Simulation summary

formula; symmetry; theory; result
Nb5Ge4; Pnma; DFT (r2SCAN); "unit cell volume 603.0 Å³; number of atoms in the cell 36"
Sr2AlAsO6; Fm-3m; DFT (r2SCAN); unit cell volume (Z = 4) 429.2 Å³
Mg3Ni4O8; R-3m; PBE+U; "unit cell volume (hexagonal axes) 450.0 Å³; number of formula units Z 3"
Fe3PtNi2; Pmma; DFT (PBEsol); "unit cell volume (Z = 2) 140.3 Å³; volume per atom 11.69 Å³"
MgNbOsGa; F-43m; DFT-LDA; unit cell volume (16 atoms) 239.2 Å³
Cu2CdPbTe4; I-42m; DFT (r2SCAN); unit cell volume (16 atoms) 498.3 Å³
Rb5Sr2Bi3; I4/mmm; DFT (PBEsol); "unit cell volume 924.7 Å³; number of atoms in the cell 20"
Mg8O7(OH)2; Cm; r2SCAN+rVV10; "unit cell volume 335.2 Å³; number of formula units Z 2"
ordered Cd0.5Hg0.5Se; P3m1; DFT (PBEsol); "unit cell volume 114.6 Å³; number of atoms in the cell 4"
chalcopyrite BeGeAs2; -; HSE06+D3; "unit cell volume 302.7 Å³; number of formula units Z 4"
SbAs3Te6; P3m1; optB86b-vdW; "unit cell volume 296.6 Å³; number of atoms in the cell 10"
CdOI2; R3m; r2SCAN+rVV10; "unit cell volume (hexagonal axes) 319.4 Å³; number of formula units Z 3; volume per atom 26.62 Å³"
SeTe2; P1; SCAN+rVV10; unit cell volume (6 atoms) 184.5 Å³
NiCo2S4; Fd-3m; PET-OMat-S (machine-learned potential); "unit cell volume 814.5 Å³; number of formula units Z 8; volume per atom 14.54 Å³"
CdTaSb2; P3m1; DFT (PBE); "unit cell volume 124.4 Å³; number of atoms in the cell 4"
Co7In; Fm-3m; TM; "unit cell volume (32 atoms) 376.4 Å³; volume per atom 11.76 Å³"